Calculated properties

Within r2SCAN, tetragonal Nb5Ga3 [I4/mcm, tetragonal] is found to have a total magnetic moment of 0.00 μB/formula unit.
Within LDA, tetragonal UGeSe [I4/mmm, tetragonal] (remark: other calculations of this phase find no net moment) is found to have a total magnetic moment of 1.71 μB/formula unit.